r2SCAN+rVV10 with HSE06 band edges gives F-43m GaP(110) on R-3 ZnSnF6(01-12) a valence-band edge of GaP above that of ZnSnF6 of 4.69 eV and a conduction-band edge of GaP above that of ZnSnF6 of 0.579 eV.
r2SCAN+rVV10 with HSE06 band edges gives a magnesium orthogermanate (110)/potassium niobate (010) stack a valence-band edge of Mg2GeO4 above that of KNbO3 of -0.13 eV and a conduction-band edge of Mg2GeO4 above that of KNbO3 of 1.83 eV.
r2SCAN+rVV10 with HSE06 band edges predicts that a copper(I) bromide (100)/gallium phosphide (100) stack, lattice match 2 (remark: not checked against measurements) has a valence-band edge of CuBr above that of GaP of 0.30 eV and a conduction-band edge of CuBr above that of GaP of 0.28 eV.
r2SCAN+rVV10 with HSE06 band edges gives a neodymium niobate (010)/hafnium triselenide (101) stack (remark: 4f levels left out) a valence-band edge of NdNbO4 above that of HfSe3 of -3.34 eV and a conduction-band edge of NdNbO4 above that of HfSe3 of 1.02 eV.
hybrid DFT (HSE06) predicts that a zinc tin arsenide (100)/InGaAs2(001) [zincblende (100)] stack, lattice match 3 (remark: not checked against measurements) has a valence-band edge of ZnSnAs2 above that of InGaAs2 of 0.04 eV and a conduction-band edge of ZnSnAs2 above that of InGaAs2 of 0.11 eV.
r2SCAN+rVV10 with HSE06 band edges predicts that a zirconium triselenide (001)/ruthenium monosilicide (110) stack has a valence-band edge of ZrSe3 above that of RuSi of -0.44 eV and a conduction-band edge of ZrSe3 above that of RuSi of -0.19 eV.
r2SCAN+rVV10 with HSE06 band edges predicts that a magnesium bromide (0001)/MgAl2Se4(0001) stack, lattice match 2 has a valence-band edge of MgBr2 above that of MgAl2Se4 of -2.54 eV and a conduction-band edge of MgBr2 above that of MgAl2Se4 of 0.958 eV.
r2SCAN+rVV10 with HSE06 band edges predicts that a calcium metaniobate (010)/Sr3P2O8(01-12) stack has a valence-band edge of CaNb2O6 above that of Sr3P2O8 of -0.04 eV and a conduction-band edge of CaNb2O6 above that of Sr3P2O8 of -2.29 eV.
r2SCAN+rVV10 with HSE06 band edges gives I-43d Sc4C3(110) on F-43m SiC(110) a valence-band edge of Sc4C3 above that of SiC of 1.28 eV and a conduction-band edge of Sc4C3 above that of SiC of 0.0204 eV.
hybrid DFT (HSE06) predicts that a zinc telluride (100)/aluminum antimonide (100) stack, lattice match 2 has a valence-band edge of ZnTe above that of AlSb of -0.05 eV.
r2SCAN+rVV10 with HSE06 band edges predicts that Fd-3m Si(111) on R-3m YOF(0001) has a valence-band edge of Si above that of YOF of 2.04 eV and a conduction-band edge of Si above that of YOF of -3.50 eV.
r2SCAN+rVV10 with HSE06 band edges gives P42/mnm SnO2(100) on F-43m InSb(110) a valence-band edge of SnO2 above that of InSb of -3.10 eV and a conduction-band edge of SnO2 above that of InSb of -0.34 eV.